Computed values

Formula & Symmetry & Method & Result \\
\hline
AgTaO$_{3}$ & Pm$\bar{3}$m, cubic & HSE06 & cell volume 61.97 Å³; number of formula units Z 1 \\
ordered Hg$_{0.25}$Zn$_{0.75}$Te & P$\bar{4}$3m, cubic & PET-OMAD-S (machine-learned potential) & cell volume (8 atoms) 236.5 Å³ \\
Ga$_{2}$Al$_{2}$Sb$_{3}$As & Pm, monoclinic & PET-OMat-S (machine-learned potential) & conventional cell volume 454.7 Å³; number of atoms in the cell 16 \\
La$_{2}$Fe$_{2}$GeSi$_{3}$ & Amm2, orthorhombic & r2SCAN & unit cell volume (16 atoms) 305.8 Å³ \\
Al$_{4}$P$_{3}$As & R$\bar{3}$m, rhombohedral & GFN1-xTB (tight binding) & volume of the conventional unit cell (hexagonal axes) 409.7 Å³; number of formula units Z 3 \\
Au2GeS3 & Cc & PET-OMat-S (machine-learned potential) & unit-cell volume 603.7 Å³; number of atoms in the cell 24 \\
Cu$_{2}$Al$_{2}$SeS$_{3}$ & C2, monoclinic & SOGGA & unit cell volume (16 atoms) 298.1 Å³ \\
HgZnAs$_{2}$P$_{2}$ & P2$_{1}$/c, monoclinic & r2SCAN & unit cell volume 558.0 Å³; number of formula units Z 4 \\
CrSn$_{2}$ & I4/mmm, tetragonal & r2SCAN & volume of the conventional unit cell 111.3 Å³; number of formula units Z 2 \\
BaMg2AgZn & I4mm & HISS+SOC & unit cell volume (Z = 2) 271.1 Å³ \\
Mo3As4 & C2/m & r2SCAN & unit-cell volume (Z = 2) 244.7 Å³ \\
Mg$_{2}$SSe & P$\bar{4}$m2, tetragonal & PET-OMAD-S (machine-learned potential) & unit cell volume 97.14 Å³; number of formula units Z 1 \\